DFT results

ZrCrP (No. 129) by DFT-r2SCAN -> optical reflectivity R at 450 nm 50 %, optical reflectivity R at 550 nm 53 %, optical reflectivity R at 633 nm 51 %, optical reflectivity R at 650 nm 51 %
ScNiGa₂ (No. 63) by DFT-r2SCAN -> optical reflectivity R at 450 nm 45 %, optical reflectivity R at 550 nm 51 %, optical reflectivity R at 633 nm 55 %, optical reflectivity R at 650 nm 57 %
Ba₂PtSb₂ (No. 12) by r2SCAN+rVV10 -> optical reflectivity R at 450 nm 38 %, optical reflectivity R at 550 nm 38 %, optical reflectivity R at 633 nm 39 %, optical reflectivity R at 650 nm 40 %
Y₄RuSe₃ (No. 65) by DFT-r2SCAN -> optical reflectivity R at 450 nm 36 %, optical reflectivity R at 550 nm 38 %, optical reflectivity R at 633 nm 32 %, optical reflectivity R at 650 nm 32 %
Ca₂CuAs₂ (No. 12) by DFT-r2SCAN -> optical reflectivity R at 450 nm 43 %, optical reflectivity R at 550 nm 41 %, optical reflectivity R at 633 nm 40 %, optical reflectivity R at 650 nm 40 %
ScMgAg₄ (No. 12) by DFT-r2SCAN -> optical reflectivity R at 450 nm 48 %, optical reflectivity R at 550 nm 48 %, optical reflectivity R at 633 nm 55 %, optical reflectivity R at 650 nm 56 %
Ca₂NiSn₃ (No. 69) by DFT-r2SCAN -> optical reflectivity R at 450 nm 44 %, optical reflectivity R at 550 nm 43 %, optical reflectivity R at 633 nm 48 %, optical reflectivity R at 650 nm 49 %
ScCoAl₄ (No. 63) by DFT-r2SCAN -> optical reflectivity R at 450 nm 57 %, optical reflectivity R at 550 nm 57 %, optical reflectivity R at 633 nm 56 %, optical reflectivity R at 650 nm 56 %
Ti₆NiP₂ (No. 189) by DFT-r2SCAN -> optical reflectivity R at 450 nm 49 %, optical reflectivity R at 550 nm 53 %, optical reflectivity R at 633 nm 58 %, optical reflectivity R at 650 nm 58 %
Zr₂Ir₂Al (No. 71) by DFT-r2SCAN -> optical reflectivity R at 450 nm 42 %, optical reflectivity R at 550 nm 40 %, optical reflectivity R at 633 nm 47 %, optical reflectivity R at 650 nm 50 %
Ca₄Pd₃Ag₂ (No. 12) by DFT-r2SCAN -> optical reflectivity R at 450 nm 42 %, optical reflectivity R at 550 nm 56 %, optical reflectivity R at 633 nm 61 %, optical reflectivity R at 650 nm 61 %
BaLaIn4 (F-43m) by DFT-r2SCAN -> optical reflectivity R at 450 nm 60 %, optical reflectivity R at 550 nm 57 %, optical reflectivity R at 633 nm 53 %, optical reflectivity R at 650 nm 54 %
Y₂Cu₃Al₅ (No. 72) by DFT-r2SCAN -> optical reflectivity R at 450 nm 49 %, optical reflectivity R at 550 nm 47 %, optical reflectivity R at 633 nm 46 %, optical reflectivity R at 650 nm 46 %
Sr₅AgGa₂ (No. 140) by DFT-r2SCAN -> optical reflectivity R at 450 nm 59 %, optical reflectivity R at 550 nm 63 %, optical reflectivity R at 633 nm 57 %, optical reflectivity R at 650 nm 57 %
MgNiZn2 (I4/mmm) by DFT-r2SCAN -> optical reflectivity R at 450 nm 62 %, optical reflectivity R at 550 nm 60 %, optical reflectivity R at 633 nm 58 %, optical reflectivity R at 650 nm 57 %
SrPt₅Ga₂ (No. 71) by DFT-r2SCAN -> optical reflectivity R at 450 nm 61 %, optical reflectivity R at 550 nm 58 %, optical reflectivity R at 633 nm 58 %, optical reflectivity R at 650 nm 58 %
Hf5ZnSb3 (P63/mcm) by DFT-r2SCAN -> optical reflectivity R at 450 nm 48 %, optical reflectivity R at 550 nm 52 %, optical reflectivity R at 633 nm 56 %, optical reflectivity R at 650 nm 55 %
AgTe2Se3 (I4/mmm) by r2SCAN+rVV10 -> optical reflectivity R at 450 nm 80 %, optical reflectivity R at 550 nm 75 %, optical reflectivity R at 633 nm 76 %, optical reflectivity R at 650 nm 76 %
Sr₃LaPt₈ (No. 160) by DFT-r2SCAN -> optical reflectivity R at 450 nm 46 %, optical reflectivity R at 550 nm 61 %, optical reflectivity R at 633 nm 61 %, optical reflectivity R at 650 nm 62 %
Ca₂Si₃ (No. 63) by DFT-r2SCAN -> optical reflectivity R at 450 nm 35 %, optical reflectivity R at 550 nm 23 %, optical reflectivity R at 633 nm 38 %, optical reflectivity R at 650 nm 41 %
UOBr (No. 166) by r2SCAN+rVV10 -> optical reflectivity R at 450 nm 12 %, optical reflectivity R at 550 nm 19 %, optical reflectivity R at 633 nm 24 %, optical reflectivity R at 650 nm 24 %
Sc₄GaCSb (No. 63) by DFT-r2SCAN -> optical reflectivity R at 450 nm 43 %, optical reflectivity R at 550 nm 40 %, optical reflectivity R at 633 nm 46 %, optical reflectivity R at 650 nm 48 %
Ti₄CuGaC₂ (No. 187) by DFT-r2SCAN -> optical reflectivity R at 450 nm 46 %, optical reflectivity R at 550 nm 46 %, optical reflectivity R at 633 nm 43 %, optical reflectivity R at 650 nm 44 %
La₃NiRh₂In₂Sn (No. 38) by DFT-r2SCAN -> optical reflectivity R at 450 nm 51 %, optical reflectivity R at 550 nm 55 %, optical reflectivity R at 633 nm 55 %, optical reflectivity R at 650 nm 56 %